compound	space group	method	mean Bader basin volume (Sr) [Å³]	mean Bader basin volume (Pt) [Å³]	mean Bader basin volume (Cu) [Å³]
CuPt3Sr3	C2/m, monoclinic	DFT (r2SCAN)	19.4	32.5	18.1